First-principles data

A nitrogen atom occupying a sulfur lattice site in KNaS [No. 62] (in the growth environment that most promotes this defect) was studied in r2SCAN with HSE06 band edges, where its formation energy with Fermi level in mid gap equals 2.49 eV. Ba3CaRuO6 [No. 167] was studied in DFT-r2SCAN, where its electron density of states mass equals 16 m_e, its effective density of conduction states at 300 K equals 1.6e+21 per cm³, its distance to the next conduction band of its spin equals 0.00 eV, its hole mass equals 3.7 m_e, its hole density of states mass equals 3.5 m_e and its effective density of valence states at 300 K equals 1.7e+20 per cm³. NbGaGe [No. 43] was studied in derived from VASP (r2SCAN) and from the RPA on formation and cohesion (on r2SCAN's orbitals), where its excess of the RPA's formation energy over the functional's equals -0.028 eV per atom. Within DFT-r2SCAN, GaAl2BN4 [No. 121] is found to have a theoretical band gap of 3.7 eV. Within r2SCAN+rVV10, amorphous As21In17Se56S6 (remark: a learned potential made the glass) is found to have an electronic dielectric constant of 8.52 and a static dielectric constant of 20.9. Within DFT-r2SCAN, Li3SrCuN2 [I41md] is found to have an electron mass (in the ab plane) of 0.24 m_e and an electron mass (along c) of 43 m_e. Within r2SCAN+rVV10, Pm-3m ZrRu(110) on Fm-3m BaS(100), fit 2 is found to have a shortest distance across of 2.47 Å and an interface dipole of 2.35 eV. Within r2SCAN+U, Sr3TiTaO7 [No. 44] is found to have a net moment of 0.1 μB/atom. Within r2SCAN+rVV10, a Li2Te(111) [Fm-3m]/Mg2Sn(111) [Fm-3m] junction is found to have a work of separation of 0.834 J/m², a shortest distance across of 2.83 Å and an interface dipole of -0.867 eV. PdSnF6 [No. 163] was studied in DFT-r2SCAN, where its volume equals 14 Å³/atom. CaLa2SnO6 [R3] was studied in DFT-r2SCAN, where its mean electron mass equals 0.70 m_e. YFe2O4 [No. 2] was studied in r2SCAN+U, where its energy above hull equals 39 meV/atom and its density equals 4.97 g/cm³. Within DFT-r2SCAN, a tin atom occupying a zinc lattice site paired with a vacancy on the zinc sublattice in wurtzite ZnO is found to have a binding energy (positive if they attract) (Sn_Zn(+2) + v_Zn(-1) → Sn_Zn–v_Zn(+1)) of 1.57 eV and a binding energy (positive if they attract) (Sn_Zn(+2) + v_Zn(-2) → Sn_Zn–v_Zn(0)) of 2.17 eV. K2ZrSnTe4 [P2/m] was studied in DFT-HSE06, where its theoretical least direct gap equals 0.39 eV, its theoretical band gap with spin-orbit coupling equals 0.18 eV and its theoretical least direct gap with spin-orbit coupling equals 0.32 eV. 6H-perovskite Ba3HoRu2O9 was studied in DFT-HSE06 (remark: 4f levels left out), where its theoretical least direct gap equals 1.70 eV. Within r2SCAN+U, SrScPuO6 [P-31c] is found to have a nearest neighbours (Pu–O) of 2.00 Å, a nearest neighbours (Sc–O) of 2.11 Å and a nearest neighbours (Sr–O) of 2.54 Å. Within DFT-r2SCAN, TiRhIrIn [No. 216] is found to have a colour CIELAB (L*) of 74, a colour CIELAB (a*) of 7, a colour CIELAB (b*) of -4 and a colour CIELAB (C*) of 8. Within DFT-r2SCAN, orthorhombic BaZn2As2 is found to have an electrons per atom (filled shells, Ba 5p) of 6.0, a band centre from the valence band top (filled shells, Ba 5p) of -13.90 eV, an electrons per atom (filled shells, Zn 3d) of 10, a band centre from the valence band top (filled shells, Zn 3d) of -7.52 eV, an electrons per atom (filled shells, As 4s) of 1.8 and a band centre from the valence band top (filled shells, As 4s) of -10.92 eV. Within r2SCAN+rVV10 shifted to the HSE06 gap, Cs3Ta2S11 [No. 14] is found to have a theoretical onset above band gap of 0.03 eV, an onset of direct absorption at 10 per μm of 3.36 eV, a direct absorption at 589 nm of 0.00 per μm and an efficiency of an ideal solar cell 0.5 μm thick by direct absorption of 8.7 %. Within r2SCAN+D4, a hydrogen atom occupying an oxygen lattice site (site 1 of 3) in Bi2SO6 [No. 15] (with 2.78% hydrogen) is found to have a theoretical widest gap near the Fermi level of 2.198 eV and a theoretical gap between filled and empty levels of 1.017 eV. Within r2SCAN+rVV10, Ag2SbTe2Se [No. 36] is found to have a field gradient Vzz (Ag) of 5.38 ×10²¹ V/m², a field gradient's asymmetry (Ag) of 0.70, a field gradient Vzz (Sb) of -15.6 ×10²¹ V/m², a field gradient's asymmetry (Sb) of 0.06, a quadrupole coupling size (Sb) of 205 MHz and a highest NQR line (Sb) of 61.4 MHz. Within r2SCAN with HSE06 band edges, a sulfur atom occupying an oxygen lattice site in aragonite CaCO3 [No. 62] (Wyckoff site 4c, atomic coordinates 0.1, 0.25, 0.58) (remark: further charges may be stable) is found to have a transition level above valence band (+2/+1) of 0.99 eV, a transition level below conduction band (+2/+1) of 5.22 eV, a transition level above valence band (+1/0) of 1.11 eV and a transition level below conduction band (+1/0) of 5.11 eV. Nb2MoTe6 [C2/m] (+1% biaxial strain in the (100) plane) was studied in DFT (LDA) (remark: doubtful), where its density of states within about 0.2 eV of the Fermi level equals 0.346 states/eV per atom. Within r2SCAN+rVV10, C5H5BrCuIN2 [No. 14] is found to have a distance to the next valence band of 0.00 eV. Within DFT-r2SCAN, CrNi5Al6 [Cmmm] is found to have a field gradient Vzz (Cr) of -0.74 ×10²¹ V/m², a field gradient's asymmetry (Cr) of 0.51, a quadrupole coupling size (Cr) of 2.70 MHz and a highest NQR line (Cr) of 1.41 MHz. NbWO5 [No. 129] was studied in DFT-PBEsol, where its volume equals 14 Å³/atom. Within DFT-r2SCAN, Ca2Zn3InGa4 [No. 115] is found to have a unscreened plasma energy of free electrons of 5.43 eV, a least unscreened plasma energy over polarisations of 3.89 eV, a lowest plasmon of 12.82 eV, a plasmonic quality −ε1/ε2 at 633 nm of 0.03, a sunlight absorbed by an opaque piece of 40 % and a daylight through a 10 nm film of 19 %. Within DFT-HSE06, ordered Hg0.5Zn0.5As2 [No. 76] is found to have a theoretical band gap of 1.1 eV. Within DFT-HSE06, ordered GeS0.5Se0.5Te [No. 6] (remark: doubtful: it includes the strain energy of another functional's geometry) is found to have an energy of formation of -0.1 eV/atom. In the lab, K3MnO4 (phase not stated) shows a density of 2.78 g/cm³. Within r2SCAN+U, K3MnO4 [No. 198] is found to have an energy above hull of 19 meV/atom and a density of 2.84 g/cm³. Within DFT-r2SCAN, CaCoGa [P4/nmm] is found to have a mean Bader basin volume (Ca) of 15.4 Å³, a mean Bader basin volume (Co) of 16.8 Å³ and a mean Bader basin volume (Ga) of 28.1 Å³. Within DFT-r2SCAN, NbRuPtCu [No. 47] is found to have a field gradient Vzz (Nb) of 1.74 ×10²¹ V/m², a quadrupole coupling size (Nb) of 13.5 MHz, a highest NQR line (Nb) of 2.20 MHz, a field gradient Vzz (Ru) of -7.26 ×10²¹ V/m² and a field gradient's asymmetry (Ru) of 0.77.